Compound & Space group & Case & Theory & Result \\
\hline
Ti$_3$Mo$_3$B$_4$ & Amm2, no. 38 & - & DFT (r2SCAN) & formation energy per atom -0.71 eV/atom \\
Zn$_2$Sn$_2$As$_3$P & C2, no. 5 & - & r2SCAN+rVV10 & incompressibility 68 GPa \\
Tb$_2$Ni$_2$Zn & Immm, no. 71 & - & DFT (r2SCAN) & modulus of rigidity (G) 33.4 GPa; Young's modulus E 89.5 GPa; Poisson's ratio 0.34; density 9.16 g/cm3; K 94.1 GPa; A$_U$ 0.47 \\
Sc3AlSi2 & Immm & - & DFT (r2SCAN) & density 3.22 g/cm3; formation energy with respect to competing phases 40 meV per atom; crystal binding energy relative to isolated atoms 4.89 eV/atom; electronic DOS g(E$_F$) 0.56 per eV per atom \\
K2ThRe2N6 & C2/m & - & DFT (r2SCAN) & volume 19.0 A^3/atom \\
YCuF$_6$ & R-3, no. 148 & - & DFT (r2SCAN) & elastic modulus c$_{15}$ -12.1 GPa \\
Nb$_3$InO$_9$ & P6mm, no. 183 & - & optB88-vdW & DOS within ~0.4 eV of E$_F$ 0.434 states/eV per atom \\
WB & Cmcm, no. 63 & in the unit cell of CrB & MS-B86bl & DOS within ~0.2 eV of E$_F$ 0.291 states/eV per atom; Fermi velocity averaged over the Fermi surface 8.636 10⁵ m/s \\